Computed values

Rb3TeBr (Pnma) by r²SCAN+rVV10 => energy above the convex hull 27 meV per atom, cohesive energy 2.78 eV per atom, density 3.73 g/cm³, formation energy per atom including spin-orbit coupling -1.482 eV per atom